r²SCAN gives La2Pt5Ga3 [Ibam] an energy above the hull (EAH) of 19 meV per atom, a cohesion energy of 5.52 eV atom⁻¹, a DOS at the Fermi level of 0.52 per eV per atom, a bare Sommerfeld coefficient of 12.3 mJ/(mol K²), a density of 12.42 g/cm³ and an energy of formation including the spin-orbit interaction of -1.015 eV atom⁻¹.